tetragonal NbTi₂C₂N (I4mm) by PET-OMat-S (machine-learned potential) → heat of formation -1.1 eV/atom
3C-gallium(III) phosphide by PET-OMAD-S (machine-learned potential) → bulk modulus B_0 78 GPa; vs measured: bulk modulus 88 GPa (293 K)
TiWC (P3m1) by PET-OMat-S (machine-learned potential) → softest optical mode frequency at q = 0 (negative if unstable) 185.9 1/cm
Ti4AlSnC2 (P-6m2) by DFT (r2SCAN) → heat of formation -0.8 eV/atom
tetragonal Pb₃SnO₄ (I4mm), 2D form, 1-layer-thick film by r2SCAN+rVV10 → energy of cleavage 0.4 J/m²
monoclinic zinc tin nitride (Pm) by hybrid DFT (HSE06) → calculated band gap E_g 1.2 eV
trigonal Ti₅As₆ (P3̄1c) by DFT (r2SCAN) → crystal density 5.53 g/cc, decomposition energy (negative if stable) 43 meV atom⁻¹, cohesion energy 4.61 eV/atom, N(E_F) 0.46 per eV per atom
WTaN2 (P3m1) by DFT (r2SCAN) → cell volume per atom 12 Å³/atom
ThTaN3 (Pnma) by DFT (r2SCAN) → crystal density 11.54 g/cc, cohesion energy 7.36 eV/atom
triclinic HgPSeS₂ (P1̄) by r2SCAN, averaged at 300 K → average effective mass of holes 0.81 m_e
monoclinic CaSnO₄H₂ (P2₁/c) by r2SCAN+rVV10 → crystal density 4.58 g/cc, cohesion energy 4.72 eV/atom
rhombohedral Zr₂HfEuN₄ (R3m) by DFT-PBEsol → fully quasi-harmonic average linear thermal expansivity at 300 K using the PBEsol functional 7.4 10⁻⁶/K, proportion of the expansion from γ > 0 modes offset by γ < 0 modes at 300 K in PBEsol 0.0 %
TiMoCN (P3m1), F substituting for C (site 2 of 2), 1 in 8 by DFT (r2SCAN) → D(E) averaged from about 0.4 eV below to about 0.4 eV above E_F 0.454 states/eV per atom
La4Ge3 (I-43d) by PBEsol, at 300 K with vibrations → V(300 K) from PBEsol including phonons 28.33 Å³/atom
ilmenite-type zinc metastannate by DFT (r2SCAN) → average electron effective mass 0.23 m_e
rhombohedral nitrogen oxide trifluoride (R3m) by the Bethe-Salpeter equation for an X-ray absorption spectrum (on r2SCAN's bands) → BSE absorption cross-section at the first F K-edge peak 4.466 Mb
rhombohedral AlGaO₃ (R3m) by rev-vdW-DF2 (remark: doubtful) → mean phonon thermal conductivity κ_ph at a temperature of 300 K 6.687 W/mK, in-plane (⊥ c) lattice thermal conductivity at 300 K 7.738 W/mK, lattice thermal conductivity in the c direction at 300 K 4.587 W/mK, mean κ_lat of the monoisotopic crystal at T = 300 K 6.706 W/mK
cubic Zn₂NaKF₆ (Fm3̄m) by HSE06@PBE → calculated band gap E_g 5.9 eV
orthorhombic Re₂W₃ScB₄ (Pmmm) by DFT (r2SCAN) → crystal density 14.57 g/cc, cohesion energy 7.20 eV/atom, N(E_F) 0.47 per eV per atom
tetragonal Co₂AsO₄F (I4₁/amd) by DFT (r2SCAN) → crystal density 4.69 g/cc, decomposition energy (negative if stable) 7 meV atom⁻¹, cohesion energy 4.56 eV/atom
KV3O6 (P1) by r2SCAN+U → crystal density 3.33 g/cc, decomposition energy (negative if stable) 66 meV atom⁻¹
EuAg5 (P6/mmm) by DFT (r2SCAN) → heat of formation -0.2 eV/atom
orthorhombic W₂VCP (Cmcm) by DFT (r2SCAN) → largest atomic magnetic moment 0.45 μ_B, net magnetization 0.00 T, Fermi-level spin polarization magnitude 0.0 %, energy advantage of parallel spin alignment over the best alternative arrangement -2 meV per magnetic atom
Al2SiO5 (Pnnm) by DFT (r2SCAN) → calculated minimum direct band gap 5.67 eV; vs measured: band gap 9.2 eV (andalusite, 300 K, normal-incidence specular reflectance)